single-layer PtTe₂ in contact with RuO₂(110) was studied in r²SCAN+rVV10, where its unrelaxed work of separation equals 0.769 J/m², its spacing equals 1.97 Å, its work function of the contact equals 5.48 eV and its change of vacuum level on adding the sheet equals -0.821 eV.